Calculated properties

At the r2SCAN+rVV10 level, the (001) surface of KNdGeS4 (P21) (ending in K over S) (remark: 4f levels left out) shows a tensile surface stress averaged over directions of 0.1 N/m. At the r2SCAN+rVV10 level, the (010) facet of monoclinic Ba<sub>2</sub>Sr<sub>3</sub>Sb<sub>4</sub> (P2<sub>1</sub>/c, no. 14) (top layer Ba, then Sr) shows a tensile surface stress averaged over directions of 0.0 N/m. At the r2SCAN level, the (010) facet of orthorhombic ordered Ba<sub>0.75</sub>Ca<sub>0.25</sub>O (Amm2, no. 38) (top layer half a plane of Ba, then O) shows a tensile surface stress averaged over directions of 0.6 N/m. At the r2SCAN level, the (0001) facet of hexagonal Y<sub>5</sub>Pt<sub>3</sub> (P6<sub>3</sub>/mcm, no. 193) (top layer half a plane of Y, then Y<sub>3</sub>Pt<sub>3</sub>) shows a tensile surface stress averaged over directions of 1.1 N/m. At the r2SCAN+rVV10 level, the (111) facet of rocksalt LaSe (Fm-3m, no. 225) (top layer half a plane of Se, then La) shows a tensile surface stress averaged over directions of 0.5 N/m. At the r2SCAN+rVV10 level, the (100) facet of triclinic AgSb<sub>2</sub>F<sub>12</sub> (P-1, no. 2) (top layer F, then 2 F) shows a tensile surface stress averaged over directions of 0.2 N/m. According to r2SCAN+rVV10, the (010) surface of C6H10Cu2N20 (P21/c) (ending in H over NH2) has a tensile surface stress averaged over directions of 0.4 N/m. According to r2SCAN, the (101) facet of monoclinic Cu<sub>3</sub>AsSe<sub>2</sub>S<sub>2</sub> (C2, no. 5) (top layer Cu<sub>3</sub>AsSe<sub>2</sub>S<sub>2</sub>, then Cu<sub>3</sub>AsSe<sub>2</sub>S<sub>2</sub>) has a tensile surface stress averaged over directions of 0.5 N/m.